Nb2PdTe6 (space group C2/m) | r²SCAN+rVV10 | DOS(E$_{F}$) (with SOC) 0.26 per eV per atom
Ba$_{3}$Sr$_{2}$Ti$_{5}$O$_{15}$ (space group C2/m, no. 12) | hybrid DFT (HSE06) | lattice constant a 16.725 Å | unit cell dimension b 5.581 Å